Simulation summary

According to Boltzmann equation in r²SCAN, melilite-type La$_2$Be$_2$GeO$_7$ (temperature: 300) has a mean lattice thermal conductivity at 300 K by the Boltzmann equation in r2SCAN of 7.01 W/(m K), a lattice thermal conductivity in r2SCAN at 300 K in the worst direction of 6.90 W/(m K), a ratio of the best direction's lattice thermal conductivity to the worst's at 300 K by the Boltzmann equation in r2SCAN of 1.06, a mean width of the phonons, as a share of their frequency, at 300 K by the Boltzmann equation in r2SCAN of 1.97 % and a share of the lattice thermal conductivity that is tunnelling between modes at 300 K by the Boltzmann equation in r2SCAN of 5.67 %.

At the Boltzmann equation in r²SCAN level, LiMoO$_2$ (space group P$\bar{1}$) (temperature: 300) shows a mean lattice thermal conductivity at 300 K by the Boltzmann equation in r2SCAN of 8.62 W/(m K), a lattice thermal conductivity in its worst direction at 300 K by the Boltzmann equation in r2SCAN of 4.06 W/(m K), a ratio of the best direction's lattice thermal conductivity to the worst's at 300 K by the Boltzmann equation in r2SCAN of 2.96, a mean width of the phonons, as a share of their frequency, at 300 K by the Boltzmann equation in r2SCAN of 2.86 % and a share of the lattice thermal conductivity that is tunnelling between modes at 300 K by the Boltzmann equation in r2SCAN of 6.64 %.